formula & space group & system & theory & result & experimental value \\
\hline
PbTe₃ & Im3̄m, No. 229 & - & r2SCAN+rVV10 & calculated band gap with spin-orbit coupling 0.00 eV & - \\
Pd6Au3In & P21/m & - & r²SCAN & calculated band gap with spin-orbit coupling 0.00 eV & - \\
Ca7ZnIn16O32 & P-43m & - & r2SCANh & calculated band gap with spin-orbit coupling 3.38 eV; density 5.73 g/cm³; energy above competing phases 18 meV/atom & - \\
SnRhRuNb & I4̄m2, No. 119 & - & r²SCAN & calculated band gap with spin-orbit coupling 0.00 eV & - \\
AuZrSc₂N & P4/mmm, No. 123 & - & r²SCAN & calculated band gap with spin-orbit coupling 0.00 eV & - \\
CsCdBi & P4/nmm & - & HSE06 & calculated band gap with spin-orbit coupling 0.00 eV & - \\
TiNp₂Tl₂Se₆ & C2/m, No. 12 & - & r2SCAN+rVV10 & calculated band gap with spin-orbit coupling 0.00 eV & - \\
Hf(S₁₋ₓTeₓ)₂ (x = 0.2595) & P3̄m1, No. 164 & random solid solution & HSE06 & calculated band gap with spin-orbit coupling 0.84 eV; least direct gap at the points calculated 1.97 eV & - \\
MgCd7Al8Sb8Te8 & P1 & - & HSEsol & calculated band gap with spin-orbit coupling 1.62 eV; density 5.06 g/cm³; energy above competing phases 20 meV/atom & - \\
NbTaSe₃ & P2₁/m, No. 11 & - & HSE06 & calculated band gap with spin-orbit coupling 0.00 eV & - \\
TaTe2Br2 & C2/m & - & r2SCAN+rVV10 & calculated band gap with spin-orbit coupling 0.00 eV & - \\
CdS & P6₃mc, No. 186 & - & HSE06 & calculated band gap with spin-orbit coupling 2.19 eV & CdS (hexagonal (greenockite)): band gap 2.42 eV (direct) \\